Simulation summary

(NH4)2Fe(C2O4)Cl3·2H2O [P21/m, #11]; r2SCAN+U+rVV10; magnetic moment: 0.00 μ_B/atom
Ca4LuO(BO3)3 (lutetium calcium oxyborate) [Cm, #8]; r2SCAN; volume per atom: 12.2 A^3/atom
Al2MgPt9 [P-3m1, #164], keeping the Pt9Al2Ga lattice; r2SCAN; lowest optical phonon frequency at Γ (imaginary shown as negative): 33.98 1/cm
RhTl3O6 [R-3, #148]; r2SCAN; Tl 6s projected DOS at the Fermi level (states/eV per Tl atom): 0.004; Tl 6p projected DOS at the Fermi level (states/eV per Tl atom): 0.009; Rh 4d projected DOS at the Fermi level (states/eV per Rh atom): 0.50; O 2p projected DOS at the Fermi level (states/eV per O atom): 0.044
Al2PtCaSi [I4mm, #107]; r2SCAN; resistivity–mean free path product along the worst axis: 23.5 ×10⁻¹⁶ Ω m²
cubic cesium tin(IV) bromide; r2SCAN+rVV10; Cs RMS displacement per axis at 298 K: 0.167 Å; Sn RMS displacement per axis at 298 K: 0.131 Å; Br RMS displacement per axis at 298 K: 0.160 Å
42.9In2O3–30ZnO–27.1HfO2 glass (mol%); r2SCAN with HSE06's shift (remark: a learned potential made the glass); refractive index n at λ = 633 nm: 2.094
SnPd2Lu [Fm-3m, #225], +1.5% [001]/[110] shear strain; HSE06; lowest optical phonon frequency at Γ (imaginary shown as negative): 65.35 1/cm
Sc3O4Br [P4/mmm, #123]; MACE-MPA-0 (machine-learned potential) (remark: without LO-TO splitting); highest-frequency Γ mode without LO–TO splitting: 578 1/cm
cubic hafnium(IV) nitride [I-43d, #220], biaxially strained by +1.5% in the (110) plane; GW (G0W0@PBEsol); calculated lowest direct band-gap energy E_dir: 1.643 eV; vs measured: unstrained Hf3N4 (cubic Th3P4 type, I-43d): band gap = 1.8 eV (nearly direct; spectroscopy combined with theory, soft X-ray spectroscopy)
InLiF4 [Pbcn, #60]; r2SCAN; electron polaron coupling constant α: 4.03; polaron binding energy for electrons: 215 meV; conduction-band polaron mass: 1.5 m₀; averaged LO-phonon energy ELO: 50 meV
Zn4NiTi5 [P4/mmm, #123]; r2SCAN; C11: 187 GPa; C12: 60.4 GPa; C13: 108 GPa; C33: 159 GPa; C44: 101 GPa; C66: 46.7 GPa